Simulation summary

MACE-MPA-0 (machine-learned potential) run on TiAu3Zn3 [R-3] finished: volume of the unit cell (hexagonal axes) = 730.7 Å³, number of formula units Z = 6
r2SCAN meta-GGA run on cubic Li1 Ru1 Zn2 [Fm-3m] finished: volume of the unit cell (Z = 4) = 210.9 Å³, volume per atom = 13.18 Å³
r2SCAN meta-GGA run on monoclinic Cu1 Ge1 O3 [P2/m] finished: cell volume (10 atoms) = 98.40 Å³
GAM run on ZnCuAl [Ama2] finished: unit-cell volume (Z = 4) = 169.1 Å³, volume per atom = 14.09 Å³
r2SCAN meta-GGA run on Sc2SnSe4 [C2/m] finished: unit-cell volume (Z = 2) = 371.7 Å³, volume per atom = 26.55 Å³
DFT (PBEsol) run on monoclinic Ge4 O9 Sn1 [C2] finished: cell volume (28 atoms) = 356.5 Å³, volume per atom = 12.73 Å³
SevenNet-l3i5 (machine-learned potential) run on monoclinic As2 Ca1 [P21/m] finished: cell volume V (Z = 2) = 141.4 Å³
DFT-LDA run on HfSnTe4 [P3m1] finished: volume of the conventional unit cell (Z = 1) = 175.6 Å³, volume per atom = 29.27 Å³
r²SCAN+U run on CuMnO2 [C2/m] finished: unit cell volume (8 atoms) = 92.64 Å³
r²SCAN+U run on O'3-NaNiO2 [C2/m] finished: volume of the unit cell = 78.64 Å³, number of atoms in the cell = 8
GAM run on monoclinic Au1 Cd1 Ga1 Te3 [Cm] finished: volume of the conventional unit cell (Z = 2) = 420.9 Å³
SevenNet-0 (machine-learned potential) run on hexagonal B6 Cr1 V2 [P6/mmm] finished: unit-cell volume = 69.45 Å³, number of atoms in the cell = 9
r2SCAN meta-GGA run on cubic Br6 Cs3 Lu1 [Fm-3m] finished: unit cell volume (Z = 4) = 1824 Å³
r2SCAN meta-GGA run on monoclinic C9 Fe5 Lu9 [P21/m] finished: volume of the conventional unit cell = 659.2 Å³, number of formula units Z = 2
DFT (PBEsol) run on tetragonal Ge1 Sc2 Te4 [I-4m2] finished: cell volume V = 391.0 Å³, number of formula units Z = 2
DFT (PBEsol) run on tetragonal C1 Hf3 N5 Nb3 [P4mm] finished: volume of the conventional unit cell = 132.8 Å³, number of atoms in the cell = 12, volume per atom = 11.06 Å³
PBE+D3(BJ) run on rhombohedral In1 Sb1 Se1 Te2 [R3m] finished: volume of the conventional unit cell (hexagonal axes) = 438.3 Å³, number of atoms in the cell = 15
r²SCAN+rVV10 run on monoclinic Au1 O8 Se2 Tl1 [C2/m] finished: conventional cell volume = 356.9 Å³, number of formula units Z = 2, volume per atom = 14.87 Å³
DFT (PBE) run on orthorhombic Al1 Co1 Zr1 [Cmcm] finished: unit-cell volume (Z = 8) = 370.1 Å³
MACE-MPA-0 (machine-learned potential) run on double perovskite La2NiPtO6 finished: unit cell volume = 257.0 Å³, number of formula units Z = 2
DFT (PBEsol) run on trigonal Bi2 O6 Ra1 [P-31m] finished: conventional cell volume (Z = 1) = 162.0 Å³
r²SCAN+U run on alpha-MnMoO4 [C2/m] finished: unit cell volume (48 atoms) = 690.2 Å³
DFT (PBE) run on IrCuAl [F-43m] finished: unit cell volume (Z = 4) = 185.5 Å³
r²SCANh run on hexagonal Be2 C2 Si1 [P63mc] finished: volume of the conventional unit cell = 83.60 Å³, number of atoms in the cell = 10
r2SCAN meta-GGA run on triclinic Ca5(AsO4)3F apatite finished: unit cell volume = 560.3 Å³, number of formula units Z = 2, volume per atom = 13.34 Å³
HSE06 hybrid DFT run on tetragonal As1 Cu2 P1 Si2 Ta2 [P4mm] finished: unit cell volume = 116.2 Å³, number of formula units Z = 1, volume per atom = 14.53 Å³
r2SCAN meta-GGA run on Sr2(O2)F2 [C2/m] finished: volume of the conventional unit cell = 186.0 Å³, number of atoms in the cell = 12
DFT (PBEsol) run on hexagonal La1 Pb1 Si1 Zn3 [P63/mmc] finished: unit cell volume = 246.2 Å³, number of atoms in the cell = 12
r²SCAN+rVV10 run on monoclinic Cr1 Ge2 Mn2 N5 [P21] finished: conventional cell volume = 230.4 Å³, number of formula units Z = 2
PET-MAD-S 1.6 (machine-learned potential) run on monoclinic Cl2 F1 Lu1 [C2/c] finished: unit-cell volume = 312.8 Å³, number of formula units Z = 4
DFT (PBEsol) run on tetragonal Al4 As3 O16 P1 [I-4] finished: cell volume = 782.8 Å³, number of formula units Z = 2
revPBE0 run on tetragonal Br2 Cl2 Cs2 Mg1 [I4/mmm] finished: cell volume V (Z = 2) = 504.9 Å³